## RhH3 (R-3c)
SevenNet-l3i5 (machine-learned potential) results
remark: doubtful: it relaxed to a cell whose proportions differ from the given one's by over 8%
cell volume (hexagonal axes, 24 atoms): 183.1 Å³
volume per atom: 7.630 Å³

## TlMnScF6 (P312)
r2SCAN+U results
cell volume: 159.6 Å³
number of formula units Z: 1

## Sr3Al2O6 (P21/c)
r2SCAN+rVV10 results
cell volume V: 340.6 Å³
number of atoms in the cell: 22

## 3R-WS2 (R3m)
PET-MAD-S 1.6+D3(BJ) (machine-learned potential) results
unit cell volume (hexagonal axes): 160.9 Å³
number of atoms in the cell: 9

## Ho3Tm (P-6m2)
r²SCAN results
unit cell volume: 124.3 Å³
number of formula units Z: 1

## Fe2RhPt3Ni2 (Cmmm)
PBEsol results
cell volume V (Z = 2): 208.0 Å³

## CsKPdCl4 (Pmmm)
SevenNet-l3i5 (machine-learned potential) results
conventional cell volume: 247.0 Å³
number of formula units Z: 1

## Au2CdGeTe4 (Pmm2)
PBEsol results
conventional cell volume (Z = 1): 247.9 Å³